Q: What does r2SCAN meta-GGA give for triclinic Au3F4IrO [P-1, no. 2]?
A: The unit-cell volume is 558.4 Å³ and the number of atoms in the cell is 36.

Task: estimate the DFT (PBEsol) result for MoBe2 [Fd-3m].
Answer: unit cell volume (Z = 8) 245.0 Å³ and volume per atom 10.21 Å³

Q: What does HSE06 hybrid DFT give for tetragonal GaInTe4Zn [I-4, no. 82]?
A: The unit cell volume is 455.6 Å³, the number of formula units Z is 2 and the volume per atom is 32.54 Å³.

Task: estimate the r2SCAN+rVV10 result for trigonal K7S18Sc15 [P-3, no. 147].
Answer: volume of the unit cell (80 atoms) 1982 Å³

Task: estimate the DFT (PBEsol) result for tetragonal AgO2TeTl5 [P4/mmm, no. 123].
Answer: cell volume V 255.4 Å³, number of formula units Z 1 and volume per atom 28.38 Å³

Q: What does PBEsol+D3 give for wurtzite AlSb?
A: The unit cell volume is 116.8 Å³ and the number of atoms in the cell is 4.

Task: estimate the PET-MAD-S 1.6 (machine-learned potential) result for Ta4CN3 [Fmm2].
Answer: volume of the unit cell (Z = 4) 350.1 Å³ and volume per atom 10.94 Å³

Task: estimate the WC result for rhombohedral CMoTi [R3m, no. 160].
Answer: conventional cell volume (hexagonal axes, 9 atoms) 112.4 Å³

Task: estimate the EAM (force field) result for tetragonal Co9PdPt2 [P4/mmm, no. 123].
Answer: unit cell volume 144.0 Å³ and number of formula units Z 1

Q: What does r2SCAN meta-GGA give for neodymium orthoferrite (FeNdO3)?
A: The volume of the conventional unit cell is 237.4 Å³, the number of atoms in the cell is 20 and the volume per atom is 11.87 Å³.

Q: What does r2SCAN meta-GGA give for trigonal O6Os2Sr [P-31m, no. 162]?
A: The unit cell volume (9 atoms) is 125.0 Å³ and the volume per atom is 13.89 Å³.

Q: What does r2SCAN meta-GGA give for Sc2IrPt3Si4 [P-4m2]?
A: The unit cell volume (Z = 1) is 160.3 Å³.

Q: What does PET-OMAD-S (machine-learned potential) give for BaCu2PAs [P4mm]?
A: The volume of the conventional unit cell is 116.0 Å³, the number of formula units Z is 1 and the volume per atom is 23.20 Å³.

Q: What does DFT (PBEsol) give for hexagonal Rh3Ru [P63/mmc, no. 194]?
A: The unit cell volume is 107.8 Å³ and the number of formula units Z is 2.

Task: estimate the r2SCAN+U result for orthorhombic CsLiMnO3 [Pmma, no. 51].
Answer: volume of the unit cell 177.1 Å³, number of formula units Z 2 and volume per atom 14.76 Å³

Q: What does r2SCAN meta-GGA give for hexagonal CdTe?
A: The unit cell volume is 141.5 Å³ and the number of atoms in the cell is 4.

Q: What does DFT (PBE) give for monoclinic GeHfNiSi [Pm, no. 6]?
A: The cell volume V is 127.2 Å³ and the number of formula units Z is 2.

Task: estimate the r2SCAN meta-GGA result for tetragonal AuCa2Pt4Si3 [P-4m2, no. 115].
Answer: unit cell volume (Z = 1) 181.7 Å³ and volume per atom 18.17 Å³

Q: What does HSE06 hybrid DFT give for monoclinic B2Ca2S5 [C2/c, no. 15]?
A: The unit cell volume is 1364 Å³, the number of atoms in the cell is 72 and the volume per atom is 18.94 Å³.

Q: What does DFT (PBEsol) give for tetragonal Br5Cs2ITh [I4mm, no. 107]?
A: The unit cell volume is 720.0 Å³ and the number of atoms in the cell is 18.

Task: estimate the r2SCAN meta-GGA result for tetragonal Ba4O10Ti3 [I4/mmm, no. 139].
Answer: conventional cell volume 470.6 Å³, number of atoms in the cell 34 and volume per atom 13.84 Å³

Q: What does HSE06 hybrid DFT give for tetragonal AsLuOZn [P4/nmm, no. 129]?
A: The cell volume (Z = 2) is 134.5 Å³.

Task: estimate the r2SCAN+rVV10 result for orthorhombic BaS3Si [P212121, no. 19].
Answer: cell volume (20 atoms) 509.2 Å³ and volume per atom 25.46 Å³

Task: estimate the r2SCAN meta-GGA result for orthorhombic Mn2N3P [Cmc21, no. 36].
Answer: cell volume V 263.3 Å³ and number of atoms in the cell 24

Task: estimate the r2SCAN meta-GGA result for Ag3CuAl4Te8 [P-4].
Answer: unit cell volume (16 atoms) 477.2 Å³

Task: estimate the SevenNet-l3i5 (machine-learned potential) result for Zn2InAlO5 [P63/mmc].
Answer: cell volume V 213.2 Å³ and number of formula units Z 2

Task: estimate the r2SCAN meta-GGA result for tetragonal Cu2La2O6Sr [I4/mmm, no. 139].
Answer: unit cell volume 293.5 Å³ and number of formula units Z 2

Task: estimate the r2SCAN+U result for triclinic AlCo2LaO5 [P1, no. 1].
Answer: unit cell volume 571.3 Å³, number of formula units Z 6 and volume per atom 10.58 Å³

Q: What does r2SCAN meta-GGA give for orthorhombic LuN2OTa [Pnma, no. 62]?
A: The cell volume V (20 atoms) is 237.6 Å³.

Task: estimate the r2SCAN+rVV10 result for tetragonal O3W [P4/nmm, no. 129].
Answer: volume of the conventional unit cell (Z = 2) 110.7 Å³

Q: What does rVV10 give for MgCdAt4 [I41/a]?
A: The conventional cell volume is 1048 Å³ and the number of formula units Z is 4.

Task: estimate the DFT (PBEsol) result for orthorhombic GeSiW [Cmcm, no. 63].
Answer: volume of the unit cell 170.0 Å³ and number of atoms in the cell 12